Calculations on GaMnRu2 in P4/mmm, #123 with r²SCAN yield a cell volume of 53.52 Å³ and a number of atoms in the cell of 4. Calculations on Ba2CuPt3Sn4 in P-4m2, #115 with PET-OMat-S (machine-learned potential) yield a cell volume (10 atoms) of 247.5 Å³. With r²SCAN+rVV10, we obtain for Bi2SbTe6Y in C2/m, #12 a cell volume of 1410 Å³ and a number of formula units Z of 4. Calculations on FeOSr3 in Pm-3m, #221 with GGA-PBEsol yield a cell volume (5 atoms) of 128.7 Å³ and a volume per atom of 25.73 Å³. With r²SCAN, we obtain for BaCo2Si2 in I4/mmm a cell volume of 186.8 Å³ and a number of atoms in the cell of 10. Calculations on As2O7Si2 in P321, #150 with r²SCAN+rVV10 yield a cell volume of 174.6 Å³ and a number of formula units Z of 1. With r²SCAN, we obtain for O26Sr23 in P4mm, #99 a cell volume (49 atoms) of 848.7 Å³. With vdW-DF2, we obtain for ordered Sc0.5In0.5N in C2/m, #12 a cell volume of 317.4 Å³ and a number of atoms in the cell of 24. With PBE+D3(BJ), we obtain for AsGa3PSb in Cm, #8 a cell volume of 287.8 Å³ and a number of formula units Z of 2. With r²SCAN, we obtain for Ga5Al6 in I4/mmm a cell volume of 368.3 Å³ and a number of formula units Z of 2. Calculations on O6TbVZr in P-1, #2 with r²SCAN yield a cell volume (72 atoms) of 933.8 Å³. Calculations on Ge6HfMn6 in P6/mmm, #191 with GGA-PBE yield a cell volume (Z = 1) of 183.8 Å³. With r²SCAN, we obtain for C2HfSi in P3m1, #156 a cell volume of 209.0 Å³, a number of formula units Z of 4 and a volume per atom of 13.06 Å³. With LAK, we obtain for LiO in P-62m, #189 a cell volume (12 atoms) of 97.79 Å³ and a volume per atom of 8.149 Å³. With r²SCAN, we obtain for Nd5CoTe2 in Pbam a cell volume of 466.2 Å³ and a number of atoms in the cell of 16. Calculations on O3Pb2Rb2 in I2_13, #199 with r²SCAN yield a cell volume of 673.4 Å³ and a number of formula units Z of 4.